Simulation summary

Task: estimate the RPA+ on r2SCAN's orbitals result for W migration by the interstitial mechanism in BAs (zinc-blende, charge 0) (remark: In r2SCAN the search met a form with two or more host atoms on other elements' sites, 2.8 eV under the path's top; this method missed its lab check).
Answer: activation energy for 3D migration 3.33 eV

Task: estimate the r²SCAN result for Ni2ZnGa [Fm-3m].
Answer: bulk elastic modulus 175 GPa

Q: What does r2SCAN+rVV10 give for monoclinic CeRb2Se6U2 [C2/m]?
A: The enthalpy of formation is -1.74 eV/atom.

Task: estimate the r2SCAN+rVV10 result for monoclinic F2H4N2Sn [C2/m].
Answer: vibrational free energy at 50 K 181 meV atom⁻¹, vibrational free energy at 100 K 180 meV atom⁻¹, vibrational free energy at 200 K 173 meV atom⁻¹, vibrational free energy at 298 K 161 meV atom⁻¹, vibrational free energy at 600 K 100 meV atom⁻¹ and vibrational free energy at 1000 K -24 meV atom⁻¹

Q: What does r2SCAN+rVV10 and r2SCAN give for tetragonal Cd2Hg2Te5Zn [I-4m2]?
A: The wavenumber ν̃ of the most intense IR line is 115 cm^-1, the integrated intensity of the strongest infrared absorption band is 459 km/mol, the total infrared absorption intensity is 1422 km/mol and the ω_LO,max is 181 cm^-1.

Q: What does GW (G₀W₀@r2SCAN) give for orthorhombic CaSiSr [Pnma]?
A: The calculated lowest direct bandgap is 1.02 eV, the VBM quasiparticle weight Z is 0.72, the quasi-particle pole strength at the conduction band bottom is 0.74, the calculated electronic band gap E_g with SOC included is 1.00 eV and the calculated min. direct gap (incl. SOC) is 1.02 eV.

Task: estimate the r²SCAN result for a random alloy of Ru0.75Ni0.25Si [P213].
Answer: alloy formation energy relative to the end members -16.8 meV atom⁻¹, regular-solution interaction parameter -0.179 eV per shared site, calculated density 7.85 g/cc and V/V_Vegard − 1 0.1 %

Task: estimate the HSE06+BSE result for TeO2 [C2/c].
Answer: binding energy of the first direct exciton 0.835 eV, spectral position of the lowest-energy bright exciton 4.157 eV and refractive index at λ = 589 nm from the Bethe–Salpeter equation 2.235
Measurements on TeO2 (phase not stated) find a refractive index of 2.26 (at 633 nm, circularly polarised light).

Q: What does HSE06 give for an Ir_Ru center in B20 ruthenium monosilicide (Ir doping level: 6.25%)?
A: The calculated E_gap (HOMO-LUMO) is 0.000 eV, the total magnetic moment per cell is 1 μB and the largest local spin magnetic moment μ_spin is 0.213 μB.

Q: What does r2SCAN+rVV10 give for C6H15Cl2N [P-1]?
A: The energy above the hull (EAH) is 95 meV atom⁻¹, the atomisation energy per atom is 3.97 eV/atom and the calculated density is 1.32 g/cc.

Q: What does r²SCAN give for tetragonal ordered W0.5Mo0.5Cr [P4/mmm]?
A: The shear modulus G is 132 GPa, the E-modulus is 340 GPa, the Poisson ratio (ν) is 0.28, the calculated density is 11.7 g/cc, the bulk modulus B is 262 GPa and the Ranganathan–Ostoja-Starzewski anisotropy index is 0.28.

Q: What does r2SCAN+rVV10 give for orthorhombic BrCuHgS [Pmma]?
A: The energy above the hull (EAH) is 26 meV atom⁻¹, the atomisation energy per atom is 2.72 eV/atom, the calculated density is 6.65 g/cc and the ΔH_f (incl. SOC) is -0.366 eV/atom.
In the lab, BrCuHgS (orthorhombic) shows a density of 6.58 g/cm³ (295 K, calculated from X-ray cell).

Q: What does r2SCAN+rVV10 give for boron nitride (100) (F-43m) on a Sr3Sn2O7(100) (Cmcm) substrate?
A: The work per unit area to separate the interface into two free surfaces is 1.71 J/m^2, the smallest cross-interface atomic separation is 1.42 Å and the interfacial dipole shift is 3.25 eV.

Task: estimate the AFQMC on cohesion (against r2SCAN) result for trigonal Mg2Sb2Sr [P-3m1].
Answer: change in cohesive energy on going from DFT to auxiliary-field QMC 0.03 eV/atom

Task: estimate the PBEsol+DMFT at 600 K with no U on the anions, paramagnetic, from the conductivity under 0.5 eV result for tetragonal O13Ru3Sr7 [P4/mmm] (double counting: following, bands: pbesol, kelvin: 600, wavelength: 633).
Answer: ħω_p (DMFT, σ(ω) integrated from 0 to 0.5 eV) 2.61 eV

Task: estimate the r²SCAN result for hexagonal GaMgPr [P-62m].
Answer: bulk elastic modulus 58 GPa

Task: estimate the HSE06 result for orthorhombic BaLiSScSe2 [Cmcm].
Answer: calculated minimum direct band gap 2.436 eV

Q: What does r²SCAN give for cubic Ag4BiSn [F-43m]?
A: The enthalpy of formation is 0.11 eV/atom.

Task: estimate the r²SCAN result for trigonal Ga2Mg3Pd4 [P-3m1].
Answer: C11 189 GPa, C12 99.5 GPa, C13 64.9 GPa, C33 185 GPa, C44 29.4 GPa and C14 -31.8 GPa

Q: What does r2SCAN+U give for Fe5W(PO4)6 [P1]?
A: The bulk elastic modulus is 141 GPa.

Task: estimate the r2SCAN+rVV10 result for the (0001) surface plane of rhombohedral Zn2P2Se6 (zinc phosphorus triselenide) [R-3].
Answer: surface energy σ 0.14 J/m^2

Q: What does HISS give for hexagonal AlGaNp [P6/mmm] (biaxially strained by +3.6% in the (0001) plane) (remark: doubtful: the cells may be in different spin or electronic states, so their differences needn't come from the stated change)?
A: The mean density of states in a window of roughly ±0.4 eV centred on E_F is 0.438 states/eV per atom, the spin polarization ratio near the Fermi energy is 15.34 % and the largest local spin magnetic moment μ_spin is 3.909 μB.

Task: estimate the r2SCAN+rVV10 result for monoclinic ordered Sr2PBr0.5Cl0.5 [P2/m].
Answer: energy above the hull (EAH) 9 meV atom⁻¹, atomisation energy per atom 4.11 eV/atom and calculated density 3.60 g/cc

Task: estimate the r²SCAN result for Tm5S7 [C2/m].
Answer: bulk elastic modulus 88 GPa

Q: What does r²SCAN give for ZrPdPtZn [F-43m]?
A: The unscreened Drude plasma frequency ħω_p is 5.08 eV, the energy of the lowest plasmon mode is 13.10 eV, the plasmonic figure of merit −ε′/ε″ at 633 nm is 0.25, the fraction of incident sunlight absorbed by an opaque specimen is 39 %, the visible light transmittance of a 10 nm film is 46 % and the mean ε2 over 800–2500 nm (interband only, no Drude term) is 49.

Q: What does r²SCAN give for a disordered solid solution of Si2.833Te0.167N4 [P6_3/m]?
A: The cell volume per atom is 10.7 A^3/atom.

Task: estimate the r2SCAN+rVV10 result for Ge0.29Si0.24Sb0.16Te0.31 glass (remark: a learned potential made the glass; this method failed its lab check; its conductivities tend to be low).
Answer: diffuson thermal conductivity (Allen-Feldman) at room temperature 0.165 W/m-K and thermal diffusivity coefficient at room temperature 0.124 mm²/s

Q: What does PET-MAD-S 1.6 (machine-learned potential) give for hexagonal C2SeSnTa4 [P-6m2] ([1-100] axis strained uniaxially by +1.5%)?
A: The E_strain is 1.743 meV atom⁻¹ and the uniaxial normal stress (compression negative) is 2.400 GPa.

Q: What does r²SCAN give for a dilute S dopant in AlCNb2 MAX phase [P6_3/mmc] (remark: it replaces Al)?
A: The enthalpy of solution at saturation is 2.34 eV and the ΔV is -2.5 Å³ per solute atom.

Q: What does r²SCAN give for orthorhombic Ag3Y2Zn [Fmmm]?
A: The Drude plasma frequency is 4.60 eV, the root-mean-square Fermi velocity is 5.04 ×10⁵ m/s, the bulk resistivity × electron mean free path is 12.7 ×10⁻¹⁶ Ω m², the smallest principal plasma frequency is 3.93 eV, the ω_p,max is 4.94 eV and the best-axis ρλ is 11.3 ×10⁻¹⁶ Ω m².

Q: What does r2SCAN+U give for monoclinic NpO6Ti2 [C2/m]?
A: The maximum magnetic moment on an individual atom is 2.60 μB.

Task: estimate the HSE06 result for MgZnTh2N4 [Pmm2].
Answer: MgThN2–ZnThN2 mixing energy (Pmmn endmembers as reference) -8.590 meV atom⁻¹